Computed values

Formula & Symmetry & System & Functional & Remark & Result & experiment \\
\hline
orthorhombic Pt$_{5}$PdV$_{2}$ & Pbam, #55 & - & DFT-r2SCAN & - & plasma frequency 3.91 eV; Fermi-surface rms average of v$_{F}$ 3.10 ×10⁵ m/s; figure of merit ρ$_{0λ}$ 11.5 ×10⁻¹⁶ Ω m²; plasma frequency along the direction where it is lowest 3.78 eV; largest principal plasma frequency 3.97 eV; resistivity scaling figure of merit ρλ for the best axis 10.9 ×10⁻¹⁶ Ω m² & - \\
In7IrVO8 & F-43m & - & DFT-r2SCAN & - & convex hull distance ΔE$_{hull}$ 0.0 meV atom⁻¹; cohesive energy of the solid 4.66 eV atom⁻¹; mass density 7.38 g/cc; DFT+SOC formation energy -1.634 eV atom⁻¹ & - \\
monoclinic Al$_{4}$Pt$_{3}$Ni$_{3}$Co$_{2}$ & Pm, #6 & 15 GPa & v2-sregTM & - & mean density of states in a window of roughly ±0.4 eV centred on E$_{F}$ 0.671 states/eV per atom; spin polarization ratio near the Fermi energy -26.18 %; largest local magnetic moment (spin contribution) 1.302 Bohr magnetons & - \\
tetragonal Zn$_{2}$La$_{4}$O & I4/mmm, #139 & - & DFT-r2SCAN & - & formation energy -1.0 eV atom⁻¹ & - \\
orthorhombic Au$_{2}$Pd$_{3}$Mg & Cmmm, #65 & - & DFT-r2SCAN & - & ε$_{2}$^inter(0.5 eV) 51; ε$_{2}$^inter(0.75 eV) 37; ε$_{2}$^inter(1 eV) 33; ε$_{2}$^inter(1.25 eV) 25; ε$_{2}$^inter(1.5 eV) 21; ε$_{2}$^inter(2 eV) 17 & - \\
zinc blende ZnO & - & - & DFT-HSE06 & - & calculated E$_{g}$^dir 2.41 eV & band gap 3.27 eV (zinc blende) \\
triclinic Cu$_{5}$O$_{6}$ & P-1, #2 & - & r2SCAN+U+rVV10 & - & K$_{0}$ 146 GPa & - \\
monoclinic ordered In$_{0.5}$Ga$_{1.5}$O$_{3}$ & Cm, #8 & n-type carriers & r2SCAN+SOC & - & thermoelectric power (TEP) at 900 K with doping of 1e+18 per cubic centimetre -461 μV K⁻¹; thermoelectric power (TEP) at 900 K with doping of 1e+19 per cubic centimetre -267 μV K⁻¹; thermoelectric power (TEP) at 900 K with doping of 1e+20 per cubic centimetre -104 μV K⁻¹ & - \\
full-Heusler SnFeCo$_{2}$ & - & - & r2SCAN+DMFT at 600 K with a fixed double counting & - & relative resistivity variation (assumed scattering rate 1/τ → 0.1/τ) 9 %; paramagnetic-state power factor at 600 K from dynamical mean-field theory 11.5 μW/(cm K²); electronic contribution to the thermal conductivity of the paramagnetic phase at 600 K (DMFT) 9.2 W m⁻¹ K⁻¹ & - \\
tetragonal FeMoTa$_{6}$ & I4/mmm, #139 & - & DFT-r2SCAN & - & mean Bader basin volume V$_{Bader}$ of Ta 17.0 Å³; mean Bader basin volume V$_{Bader}$ of Mo 17.9 Å³; mean Bader basin volume V$_{Bader}$ of Fe 14.8 Å³ & - \\
cubic AlRhNiMg & F-43m, #216 & - & DFT-r2SCAN & - & mean Bader basin volume V$_{Bader}$ of Mg 4.8 Å³; mean Bader basin volume V$_{Bader}$ of Ni 16.8 Å³; mean Bader basin volume V$_{Bader}$ of Rh 24.3 Å³; mean Bader basin volume V$_{Bader}$ of Al 6.9 Å³ & - \\
Ca6Ge2ON & Fm-3m & - & DFT-r2SCAN & - & average Ca Bader charge 1.37 e; average Ge Bader charge -2.30 e; average O Bader charge -1.56 e; average N Bader charge -2.03 e & - \\
monoclinic ZrKCsS$_{3}$ & C2/c, #15 & $\mathrm{v_{S}}$, Wyckoff position 4e at (0, 0.79, 0.25) & r2SCAN+rVV10 with HSE06 band edges & further charges may be stable & no. of unpaired e⁻ (charge +2) 0.00; no. of unpaired e⁻ (charge +1) 1; no. of unpaired e⁻ (charge 0) 2 & - \\
Cu2B2SeS3 & C2 & at 300 K & DFT-r2SCAN & - & cubic-to-harmonic force ratio in percent at classical thermal displacements 16; percentage contribution of four-phonon processes to the scattering of heat-carrying phonons 6; coherences' conductivity κ$_{C}$ as a percentage of total lattice thermal conductivity 2 & - \\
Hf-Fe-Ru compound Hf$_2$FeRu & #123 & - & DFT-r2SCAN & - & plasma frequency 3.53 eV; Fermi-surface rms average of v$_{F}$ 5.31 ×10⁵ m/s; figure of merit ρ$_{0λ}$ 22.6 ×10⁻¹⁶ Ω m²; plasma frequency along the direction where it is lowest 3.27 eV; largest principal plasma frequency 4.01 eV; resistivity scaling figure of merit ρλ for the best axis 18.2 ×10⁻¹⁶ Ω m² & - \\
cubic BeCu$_{7}$ & Fm-3m, #225 & - & DFT-r2SCAN & - & G 55 GPa; modulus of elasticity in tension 149 GPa & - \\